First-principles data

## Ca2Pt6Ge (space group C2/m)
DFT-r2SCAN results
permittivity at 633 nm (ε1): -8.8
permittivity at 633 nm (ε2): 23

## Na3Rh2VSe6 (space group C2/m)
r2SCAN shifted to the HSE06 gap results
calculated onset above band gap: 0.12 eV
onset of direct absorption at 10 per μm: 1.80 eV
direct absorption at 589 nm: 12 per μm
efficiency of an ideal solar cell 0.5 μm thick by direct absorption: 27.1 %

## orthorhombic AgCl5Cs2Ge (space group Cmc21)
r2SCAN+rVV10 results
calculated band gap: 2.4 eV

## monoclinic Cr2NpSe6Tl3 (space group C2/m)
r2SCAN+rVV10 results
mean Bader charge (Tl): 0.53 e
mean Bader charge (Cr): 1.24 e
mean Bader charge (Np): 1.79 e
mean Bader charge (Se): -0.98 e

## SrBi4Te7 (space group P-3m1)
optB86b-vdW results
formation energy: -0.5 eV/atom

## monoclinic As4CaGa2Sr2 (space group C2/m), -3.6% (001) biaxial strain, out-of-plane dimension fixed
DFT-r2SCAN results
mean distance to the nearest neighbour: 2.635 Å
shortest distance from Ca to its first shell of neighbours: 2.908 Å
longest distance from Ca to its first shell of neighbours: 3.243 Å

## orthorhombic Rb2S2Se2U (space group Immm)
r2SCAN+rVV10 results
band centre from the valence band top (filled shells, Se 4p): -1.89 eV
electrons per atom (filled shells, S 3p): 4.5
band centre from the valence band top (filled shells, S 3p): -1.77 eV

## trigonal BaCoO6Ru (space group P312)
r2SCAN+U shifted to the HSE06 gap results
refractive index at 589 nm (across c): 2.90
refractive index at 589 nm (along c): 2.58

## tetragonal NbPd15Sn4 (space group P4/mmm)
DFT-r2SCAN results
absorption of a small sphere in water (400 to 700 nm): 12 μm²/μm³
absorption of a small sphere in water (700 to 1350 nm): 2.6 μm²/μm³

## AgHg2AlTe4 (space group I-42m), Te vacancy
r2SCAN+rVV10 with HSE06 band edges results
transition level above valence band (+2/0): 0.18 eV
transition level below conduction band (+2/0): 0.79 eV

## Zn2GeSiN4 (space group P21), (10-1) surface
DFT-r2SCAN results
remark: may be polar
surface energy: 2.1 J/m2

## MnRuSn4 (space group I422)
DFT-r2SCAN results
log moment slope with log volume: 1.02
hydrostatic bulk modulus: 96.3 GPa

## tetragonal Ni9VY2 (space group P4/mmm)
DFT-r2SCAN results
shear modulus: 72.7 GPa
Young's modulus: 189 GPa
Poisson ratio: 0.30
density: 8.13 g/cm³
hydrostatic bulk modulus: 155 GPa
universal anisotropy index: 0.15

## FrSnBr3 (space group Pm-3m)
r2SCAN+rVV10 shifted to the HSE06 gap results
refractive index at long wavelengths: 2.55
electronic permittivity: 6.52
refractive index at 589 nm: 2.71
onset of direct absorption at 1 per μm: 0.76 eV
calculated onset above band gap: 0.04 eV
onset of direct absorption at 10 per μm: 1.88 eV

## tetragonal Ga3Ru (space group P42/mnm), (001) surface plane, a half-occupied layer of Ga termination above RuGa
DFT-r2SCAN results
work function: 4.5 eV

## CuCd2InSe4 (space group Cm), (001) surface
RPBE results
surface energy: 0.1 J/m2